DFT results

ordered Mg3In0.75Ga0.25 in No. 123; DFT-r2SCAN; bulk modulus: 45 GPa
KLiAgBr3 in No. 11; r2SCAN+rVV10; electron density of states mass: 0.44 m_e; effective density of conduction states at 300 K: 7.2e+18 per cm³; distance to the next conduction band: 1.57 eV; hole mass: 3.4 m_e; hole density of states mass: 8.0 m_e; effective density of valence states at 300 K: 5.6e+20 per cm³
zircon-type ThSiO4(100) grown on cubic GeTe(111); r2SCAN+rVV10; work of separation: 0.42 J/m²; shortest distance across: 2.07 Å; interface dipole: -0.66 eV
tin(IV) selenite in No. 14, holes; HSE06+SOC; Seebeck coefficient at 300 K (doping 1e+18 per cm³): 644 μV/K; Seebeck coefficient at 300 K (doping 1e+19 per cm³): 446 μV/K; Seebeck coefficient at 300 K (doping 1e+20 per cm³): 250 μV/K; Seebeck coefficient at 300 K (doping 1e+21 per cm³): 77 μV/K
MgZn3S2Se2 in No. 160, +1% uniaxial deformation along [0001], cell otherwise fixed; r2SCAN+D3(BJ); energy relative to the unstrained cell: 0.860 meV/atom; uniaxial stress, positive in tension: 1.270 GPa
tetragonal Ba3In2O6(001) grown on cubic Rb2Te(110); r2SCAN+rVV10; work of separation: 0.42 J/m²; shortest distance across: 2.85 Å; interface dipole: -0.60 eV
ordered Mg2.5Zn0.5N2 in No. 59, electrons as charge carriers; HSE06+SOC; highest power factor over relaxation time (300 K): 1.8 ×10¹⁰ W/(m K² s); highest power factor over relaxation time (600 K): 5.0 ×10¹⁰ W/(m K² s); highest power factor over relaxation time (900 K): 9.0 ×10¹⁰ W/(m K² s)
ordered Zr0.5Ti1.5Rh3 in No. 11; DFT-r2SCAN; plasma frequency: 2.59 eV; rms Fermi velocity: 2.62 ×10⁵ m/s; resistivity times mean free path: 21.0 ×10⁻¹⁶ Ω m²; lowest plasma frequency: 2.44 eV; highest plasma frequency: 2.70 eV; resistivity times mean free path along best axis: 18.9 ×10⁻¹⁶ Ω m²